Formula & Symmetry & Theory & Sommerfeld coefficient [mJ/(mol K²)] \\
\hline
vanadium chromium gallium carbide (VCrGaC) & P3̄m1, trigonal & PBEsol+DMFT & 6.616 \\
Zr-Mo-Zn compound ZrMoZn₆ & P4/mmm, tetragonal & PBEsol+DMFT & 13.488 \\